DFT results

According to r²SCAN+rVV10, WSSe on ZrSSe has a binding energy per unit area of 15.9 meV Å⁻², an interlayer distance d of 3.51 Å and an interfacial dipole shift of -0.111 eV.